DFT results

[HSE06] Ca4MnO5 (C2/m, monoclinic): total magnetic moment per formula unit = 0.00 μB
[r²SCAN] CsHf3TiN5 (P21/m): total magnetic moment per formula unit = 0.00 μB
[PBE] K2NiTe2 (Immm, orthorhombic): total magnetic moment per formula unit = 0.00 μB
[r²SCAN] TbTiTaN4 (Cmc21) (remark: 4f moments left out): total magnetic moment per formula unit = 0.00 μB